Computed values

We ran PBEsol+DMFT on AuPd3 in No. 65 and found that its Sommerfeld constant is 18.692 mJ/(mol K²). We ran PBEsol+DMFT on Ti2Sn in I4/mmm (on the lattice of Hf2Sn) and found that its Sommerfeld constant is 12.153 mJ/(mol K²). We ran PBEsol+DMFT on Heusler GaFe2Ti(110) surface (thickness t = 8.1 Å) and found that its Sommerfeld constant is 35.472 mJ/(mol K²). We ran PBEsol+DMFT on FeV2 in No. 164 (pressure: 7.5 GPa) and found that its Sommerfeld constant is 4.482 mJ/(mol K²). When Co5Mo in No. 189 is calculated with PBEsol+DMFT, the Sommerfeld constant is 42.312 mJ/(mol K²). We ran PBEsol+DMFT on Sn2Pt3NiLa4 in No. 8 and found that its Sommerfeld constant is 16.42 mJ/(mol K²). When Co3Pt2Cu in C2/m is calculated with PBEsol+DMFT, the Sommerfeld constant is 131.40 mJ/(mol K²). When VPb2O4 in No. 139 is calculated with PBEsol+DMFT, the Sommerfeld constant is 35.721 mJ/(mol K²). We ran PBEsol+DMFT on AgRuNb2 in No. 123 and found that its Sommerfeld constant is 9.396 mJ/(mol K²). We ran PBEsol+DMFT on TaNb2Al in P4/mmm and found that its Sommerfeld constant is 6.564 mJ/(mol K²). We ran PBEsol+DMFT on MoZrN in No. 129 (pressure: 16 GPa) and found that its Sommerfeld constant is 2.775 mJ/(mol K²). When Ni4Co3Mo in No. 139 is calculated with PBEsol+DMFT, the Sommerfeld constant is 87.60 mJ/(mol K²).